Computed values

Q: What does r2SCAN+rVV10 with HSE06 band edges give for the v_O defect in C₉H₆CrO₃ (benzene chromium tricarbonyl) (P2₁/m, #11) (Wyckoff 4f, x = 0.43, y = 0.06, z = 0.28)?
A: The zero phonon line (hole capture at charge -1) is 3.72 eV, the relaxation energy (hole capture at charge -1) is 0.94 eV, the mean phonon energy (hole capture at charge -1) is 64 meV, the classical barrier to nonradiative capture (hole capture at charge -1) is 2.04 eV, the emission peak if radiative (hole capture at charge -1) is 2.78 eV and the emission width at 300 K (hole capture at charge -1) is 0.63 eV.

Task: estimate the HSE06 result for the W_Nb defect in wolframite indium niobate.
Answer: zero phonon line (hole capture at charge 0) 3.90 eV, relaxation energy (hole capture at charge 0) 0.87 eV, mean phonon energy (hole capture at charge 0) 89 meV, lower bound on the Huang Rhys factor (hole capture at charge 0) 9.8, classical barrier to nonradiative capture (hole capture at charge 0) 2.63 eV and emission peak if radiative (hole capture at charge 0) 3.03 eV

Task: estimate the r2SCAN with HSE06 band edges result for the Hfᵢ defect in monoclinic hafnium oxide (remark: further charges may be stable).
Answer: zero phonon line (hole capture at charge +3) 3.16 eV, relaxation energy (hole capture at charge +3) 0.86 eV, emission peak if radiative (hole capture at charge +3) 2.31 eV and emission width at 300 K (hole capture at charge +3) 0.62 eV

Task: estimate the r2SCAN with HSE06 band edges result for the Cr_Li defect in LiH (lithium hydride) (Fm3̄m, #225).
Answer: zero phonon line (hole capture at charge +1) 2.32 eV, relaxation energy (hole capture at charge +1) 0.72 eV, mean phonon energy (hole capture at charge +1) 127 meV, lower bound on the Huang Rhys factor (hole capture at charge +1) 5.6, classical barrier to nonradiative capture (hole capture at charge +1) 0.90 eV and emission peak if radiative (hole capture at charge +1) 1.60 eV

Task: estimate the r2SCAN+rVV10 with HSE06 band edges result for the Sb_Se defect in GaSe (gallium selenide) (C2/m, #12) (4i position, fractional coordinates 0.34, 0, 0.32) (remark: further charges may be stable).
Answer: zero phonon line (electron capture at charge 0) 1.62 eV, relaxation energy (electron capture at charge 0) 0.31 eV, mean phonon energy (electron capture at charge 0) 19 meV, lower bound on the Huang Rhys factor (electron capture at charge 0) 16.6, classical barrier to nonradiative capture (electron capture at charge 0) 1.40 eV and emission peak if radiative (electron capture at charge 0) 1.31 eV

Task: estimate the r2SCAN+rVV10 with HSE06 band edges result for Fe on Li's site in CsLiHgTe2 (I-4m2) (remark: further charges may be stable).
Answer: zero phonon line (electron capture at charge +2) 1.02 eV, relaxation energy (electron capture at charge +2) 0.21 eV, mean phonon energy (electron capture at charge +2) 18 meV, lower bound on the Huang Rhys factor (electron capture at charge +2) 12.1, classical barrier to nonradiative capture (electron capture at charge +2) 0.77 eV and emission peak if radiative (electron capture at charge +2) 0.81 eV

Task: estimate the r2SCAN with HSE06 band edges result for interstitial O in wollastonite (CaSiO3) (P-1).
Answer: zero phonon line (hole capture at charge -1) 3.57 eV and relaxation energy (hole capture at charge -1) 2.85 eV

Q: What does r2SCAN with HSE06 band edges give for O vacancy in CaZr(SO4)3 (R3c) (site 18b at 0.03 0.21 0.56) (remark: further charges may be stable)?
A: The zero phonon line (electron capture at charge +1) is 4.20 eV, the relaxation energy (electron capture at charge +1) is 2.13 eV, the mean phonon energy (electron capture at charge +1) is 84 meV, the emission peak if radiative (electron capture at charge +1) is 2.08 eV and the emission width at 300 K (electron capture at charge +1) is 1.03 eV.

Task: estimate the r2SCAN with HSE06 band edges result for the v_Dy defect in DyOF (dysprosium oxyfluoride) (R3̄m, #166).
Answer: zero phonon line (electron capture at charge -2) 4.51 eV

Q: What does r2SCAN+rVV10 with HSE06 band edges give for the v_Se defect in CsTmZnSe₃ (cesium thulium zinc selenide) (Cmcm, #63) (on the 8f position with (x, y, z) = (0, 0.38, 0.56)) (remark: further charges may be stable)?
A: The zero phonon line (electron capture at charge +1) is 1.88 eV, the relaxation energy (electron capture at charge +1) is 0.83 eV, the mean phonon energy (electron capture at charge +1) is 16 meV, the lower bound on the Huang Rhys factor (electron capture at charge +1) is 51.9, the classical barrier to nonradiative capture (electron capture at charge +1) is 0.33 eV and the emission peak if radiative (electron capture at charge +1) is 1.04 eV.

Q: What does r2SCAN+rVV10 with HSE06 band edges give for the Re_W defect in 3R-tungsten diselenide?
A: The zero phonon line (hole capture at charge 0) is 1.06 eV, the relaxation energy (hole capture at charge 0) is 0.14 eV, the mean phonon energy (hole capture at charge 0) is 17 meV, the lower bound on the Huang Rhys factor (hole capture at charge 0) is 7.9, the classical barrier to nonradiative capture (hole capture at charge 0) is 1.59 eV and the emission peak if radiative (hole capture at charge 0) is 0.93 eV.

Q: What does HSE06 give for the F_O defect in triclinic magnesium pyrovanadate (2i position, fractional coordinates 0.13, 0.46, 0.79)?
A: The zero phonon line (hole capture at charge 0) is 2.47 eV, the relaxation energy (hole capture at charge 0) is 1.34 eV, the mean phonon energy (hole capture at charge 0) is 78 meV, the lower bound on the Huang Rhys factor (hole capture at charge 0) is 17.2, the classical barrier to nonradiative capture (hole capture at charge 0) is 0.24 eV and the emission peak if radiative (hole capture at charge 0) is 1.13 eV.

Q: What does r2SCAN with HSE06 band edges give for a Cu-on-Dy antisite defect in CuDy3GeSe7 (#173)?
A: The zero phonon line (electron capture at charge -1) is 0.92 eV, the relaxation energy (electron capture at charge -1) is 0.20 eV, the emission peak if radiative (electron capture at charge -1) is 0.72 eV and the emission width at 300 K (electron capture at charge -1) is 0.25 eV.

Task: estimate the r2SCAN with HSE06 band edges result for the Mgᵢ defect in calcite-type magnesium carbonate (remark: further charges may be stable).
Answer: zero phonon line (electron capture at charge +2) 3.91 eV, relaxation energy (electron capture at charge +2) 2.18 eV, mean phonon energy (electron capture at charge +2) 79 meV, lower bound on the Huang Rhys factor (electron capture at charge +2) 27.7, classical barrier to nonradiative capture (electron capture at charge +2) 0.34 eV and emission peak if radiative (electron capture at charge +2) 1.72 eV

Task: estimate the r2SCAN with HSE06 band edges result for O vacancy in Sn2O(CN2) (Pccn) (remark: further charges may be stable).
Answer: zero phonon line (electron capture at charge +1) 1.42 eV, relaxation energy (electron capture at charge +1) 0.53 eV, mean phonon energy (electron capture at charge +1) 63 meV, classical barrier to nonradiative capture (electron capture at charge +1) 0.37 eV, emission peak if radiative (electron capture at charge +1) 0.89 eV and emission width at 300 K (electron capture at charge +1) 0.47 eV

Q: What does r2SCAN with HSE06 band edges give for Ti on Al's site in SrAl4O7 (C2/c) (site 8f at 0.17 0.09 0.79)?
A: The zero phonon line (hole capture at charge 0) is 4.18 eV, the relaxation energy (hole capture at charge 0) is 1.55 eV, the mean phonon energy (hole capture at charge 0) is 79 meV, the lower bound on the Huang Rhys factor (hole capture at charge 0) is 19.5 and the emission peak if radiative (hole capture at charge 0) is 2.63 eV.

Task: estimate the r2SCAN+rVV10 with HSE06 band edges result for the Eu_Na defect in Na₃Tm₂InSe₆ (sodium thulium indium selenide) (C2/m, #12) (4g site at (0, 0.33, 0)) (remark: further charges may be stable).
Answer: zero phonon line (electron capture at charge +2) 1.63 eV, relaxation energy (electron capture at charge +2) 0.16 eV, emission peak if radiative (electron capture at charge +2) 1.47 eV and emission width at 300 K (electron capture at charge +2) 0.22 eV

Task: estimate the r2SCAN+rVV10 with HSE06 band edges result for the Cl_O defect in BiO(IO₃) (bismuth oxyiodate) (Pca2₁, #29) (4a (0.15, 0.7, 0.23)).
Answer: zero phonon line (hole capture at charge -1) 2.38 eV, relaxation energy (hole capture at charge -1) 0.95 eV, mean phonon energy (hole capture at charge -1) 43 meV, classical barrier to nonradiative capture (hole capture at charge -1) 0.54 eV, emission peak if radiative (hole capture at charge -1) 1.43 eV and emission width at 300 K (hole capture at charge -1) 0.58 eV

Task: estimate the r2SCAN+rVV10 with HSE06 band edges result for the Clᵢ defect in tetragonal bismuth oxychloride.
Answer: zero phonon line (electron capture at charge 0) 1.96 eV, relaxation energy (electron capture at charge 0) 1.09 eV, mean phonon energy (electron capture at charge 0) 32 meV, lower bound on the Huang Rhys factor (electron capture at charge 0) 33.9, classical barrier to nonradiative capture (electron capture at charge 0) 0.17 eV and emission peak if radiative (electron capture at charge 0) 0.87 eV

Task: estimate the r2SCAN with HSE06 band edges result for the Al_Zr defect in cubic barium zirconate.
Answer: zero phonon line (electron capture at charge 0) 3.78 eV, relaxation energy (electron capture at charge 0) 1.18 eV, mean phonon energy (electron capture at charge 0) 51 meV, lower bound on the Huang Rhys factor (electron capture at charge 0) 23.2, classical barrier to nonradiative capture (electron capture at charge 0) 1.43 eV and emission peak if radiative (electron capture at charge 0) 2.60 eV

Task: estimate the r2SCAN+rVV10 with HSE06 band edges result for the Co_Cu defect in BaYCuSe₃ (barium yttrium copper selenide) (Cmcm, #63) (remark: further charges may be stable).
Answer: zero phonon line (hole capture at charge 0) 0.90 eV, relaxation energy (hole capture at charge 0) 0.35 eV, mean phonon energy (hole capture at charge 0) 20 meV, lower bound on the Huang Rhys factor (hole capture at charge 0) 17.3, classical barrier to nonradiative capture (hole capture at charge 0) 0.22 eV and emission peak if radiative (hole capture at charge 0) 0.56 eV

Task: estimate the r2SCAN+rVV10 with HSE06 band edges result for the Li_In defect in Li₂In₂SiSe₆ (Cc, #9) (4a (0.34, 0.07, 0.01)) (remark: further charges may be stable).
Answer: zero phonon line (electron capture at charge -1) 1.32 eV, relaxation energy (electron capture at charge -1) 0.71 eV, mean phonon energy (electron capture at charge -1) 27 meV, lower bound on the Huang Rhys factor (electron capture at charge -1) 26.0, classical barrier to nonradiative capture (electron capture at charge -1) 0.13 eV and emission peak if radiative (electron capture at charge -1) 0.61 eV